Calculated properties

Crystal & Method & Ni spin magnetic moment m_s [μB] & lab value \\
\hline
double perovskite Ba2NiO6W & AM05 & 1.52 & ordered moment = 2.3 μB (perovskite, for Ni, neutron diffraction) \\